formula	symmetry	functional	remark	bare electronic contribution to r61 [pm/V]	bare electronic contribution to r43 [pm/V]	bare electronic contribution to r12 [pm/V]	bare electronic contribution to r32 [pm/V]	bare electronic contribution to r41 [pm/V]	bare electronic contribution to r63 [pm/V]
Mg2Sn2As3P	C2	r2SCAN and r2SCAN+rVV10	signs depend on the cell's orientation	-3.43	3.18	-3.28	3.06	2.90	2.58